DFT results

Q: What does HSE06+BSE give for cubic Na$_{2}$PdH$_{6}$ (space group Fm-3m)?
A: The refractive index at λ = 589 nm from the Bethe–Salpeter equation is 2.183.

Q: What does HSE06+BSE give for cubic Rb$_{3}$RhH$_{6}$ (space group Fm-3m)?
A: The refractive index at λ = 589 nm from the Bethe–Salpeter equation is 1.998.

Task: estimate the HSE06+BSE result for rhombohedral CdTiO$_{3}$ (space group R3c).
Answer: refractive index at λ = 589 nm from the Bethe–Salpeter equation 2.495

Q: What does HSE06+BSE give for cotunnite HfO$_{2}$ (-3% biaxial strain parallel to (001))?
A: The refractive index at λ = 589 nm from the Bethe–Salpeter equation is 2.348.
Experiment gives unstrained HfO2 (phase not stated) a refractive index of 2.08 (at 480 nm).